DFT results

Calculations on InAg<sub>3</sub>Sr<sub>2</sub> in Cm (under 2 GPa pressure) with DFT (r2SCAN) yield a longest Ag bond length in the first coordination shell of 3.571 Å and a volume strain ε<sub>V</sub> of -4.146 %.